We ran DFT-PBE on Na$_{4}$EuSi$_{2}$Te$_{6}$ (space group C2/m, monoclinic) and found that its unit-cell volume (Z = 2) is 831.0 Å³. When ZrAgSn (space group P$\bar{6}$2m, hexagonal) is calculated with PET-MAD-S 1.6 (machine-learned potential), the unit-cell volume (9 atoms) is 184.5 Å³ and the volume per atom is 20.50 Å³.